Computed values

* K2USnTe4 (P2/m), 119Sn Mössbauer spectrum: r²SCAN+rVV10 Sn Mössbauer shift δ (w.r.t. CaSnO3 or SnO2) 3.67 mm/s, nuclear quadrupole splitting of Sn -0.21 mm/s, main component Vzz of the EFG tensor at Sn 2.43 ×10²¹ V/m², EFG asymmetry (Sn) 0.48
* tetragonal Sr2Ag4SnBi3 (P-4m2), 119Sn Mössbauer spectrum: r²SCAN+rVV10 Sn Mössbauer shift δ (w.r.t. CaSnO3 or SnO2) 2.38 mm/s, nuclear quadrupole splitting of Sn 1.48 mm/s, main component Vzz of the EFG tensor at Sn -17.9 ×10²¹ V/m², EFG asymmetry (Sn) 0.00
* monoclinic Y4GaSn (C2/c), 119Sn Mössbauer spectrum: r²SCAN Sn Mössbauer shift δ (w.r.t. CaSnO3 or SnO2) 1.78 mm/s, nuclear quadrupole splitting of Sn -1.03 mm/s, main component Vzz of the EFG tensor at Sn 12.4 ×10²¹ V/m²
* hexagonal AcRh3Sn2 (P6/mmm), 119Sn Mössbauer spectrum: r²SCAN Sn Mössbauer shift δ (w.r.t. CaSnO3 or SnO2) 1.62 mm/s, nuclear quadrupole splitting of Sn 1.20 mm/s, main component Vzz of the EFG tensor at Sn -14.5 ×10²¹ V/m², EFG asymmetry (Sn) 0.00
* rhombohedral Ca3SnI8 (R-3m), 119Sn Mössbauer spectrum: r²SCAN+rVV10 Sn Mössbauer shift δ (w.r.t. CaSnO3 or SnO2) 4.07 mm/s, nuclear quadrupole splitting of Sn -0.03 mm/s, main component Vzz of the EFG tensor at Sn 0.34 ×10²¹ V/m², EFG asymmetry (Sn) 0.00